Simulation summary

With LAK, we obtain for trigonal CrTiNbN3 [P-3m1] (remark: another spin order may be lower) a total magnetic moment of 2.31 μB per formula unit.

Calculations on BaCd(SO4)2 [C2/c] with HSE06 yield a total spin moment of 0.00 μB/formula unit.

Calculations on monoclinic Sb2CrS6 [C2/m] with OFR2 (remark: other calculations of this phase find no net moment) yield a magnetic moment of 2.39 μB/formula unit.

With r²SCAN, we obtain for trigonal Pb2FeSe2Te [P3m1] (remark: another spin order may be lower) a total spin moment of 4.00 μB per formula unit.

Calculations on rhombohedral NaLi2CrF6 [R-3] with HSE06 (remark: another spin order may be lower) yield a net magnetic moment of 3.0 μB per formula unit.

Calculations on Bi2MgO2F4 [P21/c] with HSE06 yield a magnetic moment of 0.00 μB per formula unit.

With r²SCAN, we obtain for ScAlO3 perovskite [Pnma] a net moment m per formula unit of 0.00 μB.

Calculations on CaC2-type gadolinium dicarbide with LDA (remark: in its own antiferromagnetic order) yield a total magnetic moment per formula unit of 0.00 μB.

Calculations on orthorhombic zirconium molybdate [Pmn21] with HSE06 yield a magnetic moment per formula unit of 0.00 μB.

Calculations on La2BrClF4 [R3m] with r²SCAN+D3 yield a total magnetic moment of 0.00 μB per formula unit.

With r²SCAN, we obtain for cubic AcCu3Mn4O12 [Im-3] a total magnetic moment of 10.0 μB per formula unit.

With HSEsol, we obtain for orthorhombic K2Li2TiS4 [Ccce] a total spin moment of 0.00 μB per formula unit.

With WC, we obtain for FeNi [Pm-3m] a magnetic moment per formula unit of 3.44 μB.

Calculations on trigonal NiPt4Ag3 [P3m1] with PBEsol (remark: doubtful; another spin order may be lower) yield a total magnetic moment of 1.34 μB per formula unit.

With PBE0, we obtain for monoclinic Be15FeO16 [Cm] (remark: the magnetic order is undecided) a total magnetic moment of 4.00 μB per formula unit.

Calculations on monoclinic WSb2Se5 [P21/c] with r²SCAN+rVV10 yield a total magnetic moment of 0.00 μB per formula unit.